Crystal  Space group  Theory  Result
CuAuGa$_2$Se$_4$  I$\bar{4}$2m, No. 121  r2SCAN  density of states at the Fermi level with spin-orbit coupling 0.00 per eV per atom
MnNi$_9$Sn$_2$  P4/mmm, No. 123  r2SCAN  density of states at the Fermi level with spin-orbit coupling 0.64 per eV per atom
LaAuZn$_3$  Cmcm, No. 63  r2SCAN  density of states at the Fermi level with spin-orbit coupling 0.77 per eV per atom
MnNi4Ir  Cmmm  r2SCAN  density of states at the Fermi level with spin-orbit coupling 0.79 per eV per atom; atomisation energy per atom including spin-orbit effects 4.75 eV per atom
BaCuSb$_3$  Cmcm, No. 63  r2SCAN+rVV10  density of states at the Fermi level with spin-orbit coupling 0.41 per eV per atom
Ca$_3$Pt$_8$Sb  R3m, No. 160  r2SCAN  density of states at the Fermi level with spin-orbit coupling 0.53 per eV per atom
HfFe$_2$Pd$_8$  C2/m, No. 12  r2SCAN  density of states at the Fermi level with spin-orbit coupling 0.55 per eV per atom
BiNi2Te3  C2/m  r2SCAN+rVV10  density of states at the Fermi level with spin-orbit coupling 0.39 per eV per atom
V$_2$PtN  P6$_3$/mmc, No. 194  r2SCAN  density of states at the Fermi level with spin-orbit coupling 0.63 per eV per atom; atomisation energy per atom including spin-orbit effects 5.74 eV per atom
manganese ditelluride (MnTe$_2$)  R$\bar{3}$m, No. 166  r2SCAN+rVV10  density of states at the Fermi level with spin-orbit coupling 0.44 per eV per atom
NbMnCoPt  Pmmm, No. 47  r2SCAN  density of states at the Fermi level with spin-orbit coupling 0.59 per eV per atom; atomisation energy per atom including spin-orbit effects 5.17 eV per atom
MgPt$_2$Zn$_2$  C2/m, No. 12  r2SCAN  density of states at the Fermi level with spin-orbit coupling 0.33 per eV per atom; atomisation energy per atom including spin-orbit effects 3.57 eV per atom
In$_2$Zr$_3$Te$_6$  C2/m, No. 12  r2SCAN+rVV10  density of states at the Fermi level with spin-orbit coupling 0.45 per eV per atom
In$_2$Sn$_3$Bi$_2$  Pnnm, No. 58  r2SCAN+rVV10  density of states at the Fermi level with spin-orbit coupling 0.45 per eV per atom
PdCuSn  I4mm, No. 107  r2SCAN  density of states at the Fermi level with spin-orbit coupling 0.29 per eV per atom
ZrMn$_2$Pt$_9$  P4/mmm, No. 123  r2SCAN  density of states at the Fermi level with spin-orbit coupling 0.74 per eV per atom; atomisation energy per atom including spin-orbit effects 5.55 eV per atom
TaRuRhGe  I-4m2  r2SCAN  density of states at the Fermi level with spin-orbit coupling 0.19 per eV per atom
Hf$_2$Ni$_4$AlSi$_3$  P$\bar{4}$m2, No. 115  r2SCAN  density of states at the Fermi level with spin-orbit coupling 0.48 per eV per atom; atomisation energy per atom including spin-orbit effects 5.53 eV per atom
HfTi$_2$ZnN  P4/mmm, No. 123  r2SCAN  density of states at the Fermi level with spin-orbit coupling 0.53 per eV per atom; atomisation energy per atom including spin-orbit effects 5.24 eV per atom
Pd$_2$AuZn  I4/mmm, No. 139  r2SCAN  density of states at the Fermi level with spin-orbit coupling 0.26 per eV per atom
Ni$_7$Pt$_5$  Pmmm, No. 47  r2SCAN  density of states at the Fermi level with spin-orbit coupling 1.11 per eV per atom; atomisation energy per atom including spin-orbit effects 4.88 eV per atom
Pt2SbTe  R3m  r2SCAN+rVV10  density of states at the Fermi level with spin-orbit coupling 0.41 per eV per atom
LaY$_4$Te$_5$  Immm, No. 71  r2SCAN+rVV10  density of states at the Fermi level with spin-orbit coupling 0.59 per eV per atom
Sc3Ir2Zn3  P-62m  r2SCAN  density of states at the Fermi level with spin-orbit coupling 0.75 per eV per atom; atomisation energy per atom including spin-orbit effects 4.26 eV per atom
NaTl3Mn2Br9  P-3m1  r2SCAN+U+rVV10  density of states at the Fermi level with spin-orbit coupling 0.13 per eV per atom
Pd2InSb  P21/c  r2SCAN  density of states at the Fermi level with spin-orbit coupling 0.25 per eV per atom
Ni$_5$Pt$_3$  P4/mmm, No. 123  r2SCAN  density of states at the Fermi level with spin-orbit coupling 1.12 per eV per atom; atomisation energy per atom including spin-orbit effects 4.85 eV per atom
HfRuSi  Ima2  r2SCAN  density of states at the Fermi level with spin-orbit coupling 0.32 per eV per atom; atomisation energy per atom including spin-orbit effects 6.59 eV per atom
CsIr$_2$As$_2$  I4/mmm, No. 139  r2SCAN  density of states at the Fermi level with spin-orbit coupling 0.25 per eV per atom
TiRhPtSn  I-4m2  r2SCAN  density of states at the Fermi level with spin-orbit coupling 0.31 per eV per atom
PuCuPF  P4/nmm, No. 129  r2SCAN  density of states at the Fermi level with spin-orbit coupling 0.17 per eV per atom
Eu$_6$SbO$_{12}$  R$\bar{3}$, No. 148  r2SCAN  density of states at the Fermi level with spin-orbit coupling 0.51 per eV per atom